crystal	symmetry	method	result
Rb2CuCoCl6	C2/m, no. 12	r2SCAN+U shifted to the HSE06 gap	theoretical energy difference ΔE (absorption onset minus band gap) 0.17 eV; direct absorption onset at α = 10 μm⁻¹ 2.47 eV; linear absorption coefficient (direct transitions, 589 nm) 0.00 per μm; maximum theoretical PV efficiency for a 0.5-micrometer-thick absorber (direct absorption only) 13.6 %
Fm-3m Cu(110) on P-62m TaN(10-11)	-	r2SCAN+rVV10	work of separation W_sep 2.69 J/m2; minimum distance across the interface d_min 1.87 Å; Φ(Cu) − Φ(TaN) 0.385 eV